With DFT-r2SCAN, we obtain for SSc6Se2 [P2_1/c] an elastic tensor component C46 of 5.8 GPa.